First-principles data

IrTi$_{3}$O (Cmcm) | Meep, on r2SCAN | contrast of the reticle's dense line/space pattern 92.5 % | mask's best-focus shift between two pitches 11.4 nm